According to DFT (r2SCAN), antiferroelectric CNNa [Pmmn] has a unit cell volume (Z = 2) of 93.43 Å³. According to DFT (r2SCAN), BrO4Y3 [R-3m] has a unit cell volume (hexagonal axes, Z = 3) of 396.2 Å³. At the DFT (r2SCAN) level, Br2Cl2MgNa2 [Cmmm] shows a unit cell volume of 359.1 Å³ and a number of formula units Z of 2. According to DFT (r2SCAN), AgP3Sr2Zn2 [P-3m1] has a unit cell volume (Z = 2) of 348.8 Å³. According to LAK, B11 TiAu [P4/nmm] has a unit cell volume (Z = 2) of 70.44 Å³. According to DFT (PBEsol), CrSi2-type Ge2Ta has a unit cell volume (Z = 3) of 142.3 Å³. At the r²SCAN+rVV10 level, Br6NaRb2Tl [R-3] shows a unit cell volume (hexagonal axes, 30 atoms) of 1003 Å³ and a volume per atom of 33.43 Å³. According to DFT (r2SCAN), Al4GeO8 [P42/nnm] has a unit cell volume (Z = 2) of 240.5 Å³. According to hybrid DFT (HSE06), Lu2MgS4 [Pnma] has a unit cell volume (28 atoms) of 660.0 Å³. At the BEEF-vdW level, TaNi6Cd [P4/mmm] shows a unit cell volume of 102.9 Å³ and a number of formula units Z of 1. According to DFT (r2SCAN), Ni2ScZr [Fm-3m] has a unit cell volume of 255.3 Å³ and a number of formula units Z of 4. At the r²SCAN+U level, Ba5Mn5O48S12Tl2 [P2] shows a unit cell volume of 1038 Å³ and a number of atoms in the cell of 72. At the DFT (r2SCAN) level, PSc2Te [R-3m] shows a unit cell volume (hexagonal axes) of 262.9 Å³ and a number of formula units Z of 3. According to revTPSS, HfInZn [P4/nmm] has a unit cell volume (Z = 2) of 119.3 Å³. According to DFT (PBEsol), Cu2SiTe4Zn [Fmm2] has a unit cell volume of 830.6 Å³ and a number of formula units Z of 4. According to DFT (PBE), C3N3Nb5Ti [Cm] has a unit cell volume (Z = 2) of 261.8 Å³. At the r²SCAN+U level, GeMnO5Sr [C2/m] shows a unit cell volume (Z = 4) of 371.8 Å³. At the DFT (r2SCAN) level, Co2FeNi3Pt6 [C2/m] shows a unit cell volume (24 atoms) of 321.3 Å³ and a volume per atom of 13.39 Å³. According to DFT (PBEsol), Al2Ca3P4 [C2/c] has a unit cell volume of 782.7 Å³, a number of formula units Z of 4 and a volume per atom of 21.74 Å³. According to SevenNet-0 (machine-learned potential), AgLi3O3 [P42/mnm] has a unit cell volume of 310.5 Å³ and a number of atoms in the cell of 28. At the PET-MAD-S 1.6 (machine-learned potential) level, Cl4CsGeRb [I4mm] shows a unit cell volume of 461.6 Å³, a number of formula units Z of 2 and a volume per atom of 32.97 Å³. According to r²SCAN+rVV10, K3PbPu3Se8 [R-3m] has a unit cell volume (hexagonal axes, Z = 3) of 1400 Å³ and a volume per atom of 31.11 Å³. At the r²SCAN+rVV10 level, Mg3PSb [Pnma] shows a unit cell volume (Z = 4) of 462.4 Å³ and a volume per atom of 23.12 Å³. At the r²SCAN+rVV10 level, ClIrTe [P42/mmc] shows a unit cell volume (Z = 4) of 306.1 Å³.